Task: estimate the r2SCAN result for BaZr6Nb2Sb4S24 [P-31m].
Answer: magnetic moment per formula unit 0.00 μB

Task: estimate the r2SCAN result for Mg2Ge5N8 [P21/m].
Answer: magnetic moment per formula unit 0.00 μB

Task: estimate the r2SCAN result for Li2CaOs2O7 [I4/mmm].
Answer: magnetic moment per formula unit 0.00 μB

Q: What does PBE give for K4NaAlO4 [I-4, no. 82]?
A: The magnetic moment per formula unit is 0.00 μB.

Task: estimate the r2SCAN result for Ba2Ni2I [P-6m2, no. 187] (remark: the magnetic order is undecided).
Answer: magnetic moment per formula unit 0.58 μB

Task: estimate the r2SCAN result for TiMoB3 [Cmcm, no. 63].
Answer: magnetic moment per formula unit 0.00 μB

Q: What does PBE give for Co7Pd3 [P3m1, no. 156] (remark: another spin order may be lower)?
A: The magnetic moment per formula unit is 13.10 μB.

Task: estimate the PBE result for Fe2CoPd [P4/mmm, no. 123] (remark: another spin order may be lower).
Answer: magnetic moment per formula unit 7.70 μB

Task: estimate the r²SCAN+rVV10 result for Nd4CS2 [Cmmm, no. 65] (remark: 4f moments left out; the magnetic order is undecided).
Answer: magnetic moment per formula unit 0.62 μB

Task: estimate the r2SCAN result for Sc3ZnN [Pm-3m, no. 221].
Answer: magnetic moment per formula unit 0.00 μB

Q: What does r2SCAN give for RbTl3Ca8CoTa10NbO39 [P1, no. 1]?
A: The magnetic moment per formula unit is 0.00 μB.

Q: What does r2SCAN give for YNiRuIrPdZn [Cm, no. 8] (remark: the magnetic order is undecided)?
A: The magnetic moment per formula unit is 0.05 μB.

Task: estimate the r2SCAN result for Sc6Pd2Si [P-62m].
Answer: magnetic moment per formula unit 0.00 μB

Task: estimate the r2SCAN result for CsRbSe2 [Imm2, no. 44].
Answer: magnetic moment per formula unit 0.00 μB

Q: What does r²SCAN+rVV10 give for Bi2Se [P-3m1, no. 164]?
A: The magnetic moment per formula unit is 0.00 μB.

Q: What does rVV10 give for NaLi2CuMoSe4 [P-42m, no. 111] (remark: not the ground state)?
A: The magnetic moment per formula unit is 1.99 μB.

Task: estimate the r²SCAN+rVV10 result for GeMo4Se8 [F-43m].
Answer: magnetic moment per formula unit 0.00 μB

Q: What does r2SCAN give for ScTi2 [P-62m, no. 189]?
A: The magnetic moment per formula unit is 0.01 μB.

Q: What does r2SCAN give for BaPdAg3 [I4mm, no. 107]?
A: The magnetic moment per formula unit is 0.00 μB.

Q: What does r2SCAN give for ZrNbCAs [P-3m1, no. 164]?
A: The magnetic moment per formula unit is 0.00 μB.

Q: What does r2SCAN give for CaLaSn [P4/nmm, no. 129]?
A: The magnetic moment per formula unit is 1.0 μB.

Q: What does r2SCAN give for HfTi3Ir4Sn4 [P-43m, no. 215]?
A: The magnetic moment per formula unit is 3.36 μB.

Q: What does HSE06 give for orthorhombic lithium manganese(III) oxide?
A: The magnetic moment per formula unit is 0.00 μB.

Task: estimate the r2SCAN result for BaCuTe2 [P21/c, no. 14].
Answer: magnetic moment per formula unit 0.00 μB

Q: What does r²SCAN+rVV10 give for AcBiFe2O6 [R3, no. 146]?
A: The magnetic moment per formula unit is 0.00 μB.

Task: estimate the WC result for TaFeIr2 [I-4m2, no. 119] (remark: not the ground state).
Answer: magnetic moment per formula unit 2.18 μB

Task: estimate the r2SCAN result for LiLa2HO3 [Immm, no. 71].
Answer: magnetic moment per formula unit 0.00 μB

Q: What does r2SCAN give for In3Te2Se [C2/m, no. 12]?
A: The magnetic moment per formula unit is 0.00 μB.

Task: estimate the PBE result for Pd3Fe [Pmmn].
Answer: magnetic moment per formula unit 4.12 μB

Q: What does LDA give for ZrVS2Se2 [P-6m2, no. 187] (remark: another spin order may be lower)?
A: The magnetic moment per formula unit is 0.58 μB.

Q: What does r2SCAN give for hexagonal BaVS3 [P63/mmc]?
A: The magnetic moment per formula unit is 0.99 μB.

Task: estimate the r²SCAN+rVV10 result for GaAlN2 [I-42d].
Answer: magnetic moment per formula unit 0.00 μB